First-principles data

1. HfTaAlC (hafnium tantalum aluminum carbide) in P-6m2: r2SCAN+rVV10 work of adhesion to MgO(001) by r2SCAN+rVV10 1.16 J/m², wetting ratio with MgO(001) by r2SCAN+rVV10 0.25
2. Y-Fe-Co compound Y2FeCo2 in Immm: r2SCAN+rVV10 work of adhesion to MgO(001) by r2SCAN+rVV10 0.58 J/m², energy of the interface with MgO(001) by r2SCAN+rVV10 2.10 J/m², wetting ratio with MgO(001) by r2SCAN+rVV10 0.21